crystal  symmetry  theory  result
antifluorite Na2Se  Fm-3m  PET-OMAD-S (machine-learned potential)  unit-cell volume (12 atoms) 312.0 Å³
Bi3SbSe4Cl4  Cm  MACE-MPA-0+D3(BJ) (machine-learned potential)  unit-cell volume (24 atoms) 709.7 Å³
BaAuZn2Si (barium gold zinc silicide)  I4mm  DFT (LDA)  volume of the unit cell (Z = 2) 200.3 Å³; volume per atom 20.03 Å³
TiNb4  R-3m  HSE12  cell volume V (hexagonal axes) 265.3 Å³; number of atoms in the cell 15
1T-HfSe2  P-3m1  HSE06+D3  unit cell volume 76.52 Å³; number of formula units Z 1
LiGaSnSe4 (lithium gallium tin selenide)  C2  DFT-PBEsol  volume of the conventional unit cell 362.2 Å³; number of atoms in the cell 14
Hg2Al  Cmmm  DFT-r2SCAN  volume of the unit cell (Z = 4) 268.6 Å³
Ca5OSe4  I-4m2  MACE-MPA-0+D3(BJ) (machine-learned potential)  conventional cell volume (20 atoms) 585.7 Å³
Rb2Ag2ZrSe4  C222  DFT-HSE06  unit cell volume 559.6 Å³; number of atoms in the cell 18
In2CuAsTe2  I-4m2  r²SCAN+D3(BJ)-ATM  unit cell volume 352.1 Å³; number of formula units Z 2
3R-RhAgO2  -  DFT-r2SCAN  conventional cell volume (hexagonal axes) 153.0 Å³; number of formula units Z 3
AlInGa2Sb3As  Cm  DFT-HSE06  volume of the conventional unit cell (16 atoms) 460.7 Å³
Zn6MoWN8 (zinc molybdenum tungsten nitride)  Pm  DFT-r2SCAN  cell volume V 195.1 Å³; number of formula units Z 1
Hf3GeO  Cmcm  SevenNet-l3i5 (machine-learned potential)  unit cell volume (Z = 4) 330.0 Å³; volume per atom 16.50 Å³
SnCdAg2S2Se2  Ama2  PET-MAD-S 1.6 (machine-learned potential)  volume of the conventional unit cell 854.1 Å³; number of formula units Z 4; volume per atom 26.69 Å³
ordered Mg0.875Zn0.125  P-6m2  SCAN  conventional cell volume (8 atoms) 167.8 Å³